Ta$_{2}$PdS$_{6}$ (C2/m)
functional: vdW-DF-cx
volume of the unit cell: 338.3 Å³
number of formula units Z: 2

LiAu$_{2}$Si (Fm-3m)
functional: AM05
volume of the unit cell: 235.5 Å³
number of atoms in the cell: 16
volume per atom: 14.72 Å³

SnGeS$_{2}$Se$_{2}$ (Pm)
functional: LDA
volume of the unit cell: 129.2 Å³
number of formula units Z: 1

Pb$_{7}$ZnZr$_{8}$O$_{24}$ (P1)
functional: B3LYP
volume of the unit cell: 600.8 Å³
number of formula units Z: 1
volume per atom: 15.02 Å³

NaNbO$_{3}$ (sodium metaniobate) (P4mm)
functional: TPSSh
volume of the unit cell (Z = 1): 62.49 Å³

Cs$_{3}$Ga$_{2}$Sb$_{3}$ (P-62m)
functional: r²SCAN+rVV10
volume of the unit cell: 324.5 Å³
number of atoms in the cell: 8
volume per atom: 40.56 Å³

LaPtGe (Fdd2)
functional: BEEF-vdW
volume of the unit cell: 566.7 Å³
number of formula units Z: 8
volume per atom: 23.61 Å³

La$_{2}$IrIn$_{8}$ (P4/mmm)
functional: SevenNet-l3i5 (machine-learned potential)
volume of the unit cell: 282.0 Å³
number of formula units Z: 1
volume per atom: 25.63 Å³

CsYMo$_{2}$O$_{8}$ (P-3m1)
functional: HSE06
volume of the unit cell (12 atoms): 262.8 Å³
volume per atom: 21.90 Å³

Ga$_{5}$Al$_{3}$N$_{4}$As$_{4}$ (R3m)
functional: r²SCAN
volume of the unit cell (hexagonal axes): 793.1 Å³
number of atoms in the cell: 48
volume per atom: 16.52 Å³

Sr$_{3}$Fe$_{2}$O$_{4}$Br$_{2}$ (I4/mmm)
functional: r²SCAN
volume of the unit cell: 388.3 Å³
number of atoms in the cell: 22

orthorhombic tungsten diphosphide
functional: SevenNet-l3i5 (machine-learned potential)
volume of the unit cell (Z = 4): 179.1 Å³
volume per atom: 14.92 Å³

Ba$_{7}$Ca$_{5}$ (Cmmm)
functional: r²SCAN
volume of the unit cell: 1333 Å³
number of formula units Z: 2

AgLiCdO2 (P3m1)
functional: PBEsol
volume of the unit cell: 64.12 Å³
number of formula units Z: 1

Zn$_{5}$TeSe$_{4}$ (I-4m2)
functional: r²SCAN+rVV10
volume of the unit cell: 472.2 Å³
number of formula units Z: 2
volume per atom: 23.61 Å³

low-temperature orthorhombic La$_{2}$NiO$_{4}$
functional: SevenNet-l3i5 (machine-learned potential)
remark: not the ground state
volume of the unit cell (28 atoms): 390.1 Å³